Simulation summary

r²SCAN predicts that Y2Ir3PtAl4 [P-4m2] has a distance to the convex hull of 56 meV per atom, a cohesive energy per atom of 6.00 eV per atom, an electronic density of states at the Fermi level N(EF) of 0.45 per eV per atom, an unrenormalised electronic heat capacity coefficient of 10.6 mJ/(mol K²), a density ρ of 9.84 g/cm^3 and a DFT+SOC formation energy of -1.020 eV per atom.

r²SCAN predicts that Mg2Pt8As [P4/mmm] has a distance to the convex hull of 8 meV per atom, a cohesive energy per atom of 5.26 eV per atom, an electronic density of states at the Fermi level N(EF) of 0.74 per eV per atom, an unrenormalised electronic heat capacity coefficient of 19.1 mJ/(mol K²), a density ρ of 16.27 g/cm^3 and a DFT+SOC formation energy of -0.521 eV per atom.

r²SCAN predicts that Nb3IrPt2 [P4/mmm] has a distance to the convex hull of 0.0 meV per atom, a cohesive energy per atom of 6.98 eV per atom, an electronic density of states at the Fermi level N(EF) of 0.61 per eV per atom, an unrenormalised electronic heat capacity coefficient of 8.64 mJ/(mol K²), a density ρ of 14.84 g/cm^3 and a DFT+SOC formation energy of -0.678 eV per atom.

r²SCAN gives TaRh5 [Cmmm] a distance to the convex hull of 12 meV per atom, a cohesive energy per atom of 6.28 eV per atom, an electronic density of states at the Fermi level N(EF) of 0.73 per eV per atom, an unrenormalised electronic heat capacity coefficient of 10.26 mJ/(mol K²), a density ρ of 13.51 g/cm^3 and a DFT+SOC formation energy of -0.421 eV per atom.

r²SCAN predicts that SrPdAu2Ge [Imm2] has a distance to the convex hull of 62 meV per atom, a cohesive energy per atom of 3.91 eV per atom, an electronic density of states at the Fermi level N(EF) of 0.40 per eV per atom, an unrenormalised electronic heat capacity coefficient of 4.75 mJ/(mol K²), a density ρ of 10.43 g/cm^3 and a DFT+SOC formation energy of -0.594 eV per atom.

r²SCAN predicts that V6WMo2 [Fmmm] has a distance to the convex hull of 30 meV per atom, a cohesive energy per atom of 5.31 eV per atom, an electronic density of states at the Fermi level N(EF) of 1.05 per eV per atom, an unrenormalised electronic heat capacity coefficient of 22.32 mJ/(mol K²), a density ρ of 8.93 g/cm^3 and a DFT+SOC formation energy of -0.058 eV per atom.

r²SCAN predicts that Mg8AuZn2 [Immm] has a distance to the convex hull of 40 meV per atom, a cohesive energy per atom of 1.99 eV per atom, an electronic density of states at the Fermi level N(EF) of 0.27 per eV per atom, an unrenormalised electronic heat capacity coefficient of 7.2 mJ/(mol K²), a density ρ of 4.04 g/cm^3 and a DFT+SOC formation energy of -0.168 eV per atom.

r²SCAN gives Ti4C3O [Cmmm] a distance to the convex hull of 6 meV per atom, a cohesive energy per atom of 7.05 eV per atom, an electronic density of states at the Fermi level N(EF) of 0.29 per eV per atom, an unrenormalised electronic heat capacity coefficient of 5.52 mJ/(mol K²) and a density ρ of 5.05 g/cm^3.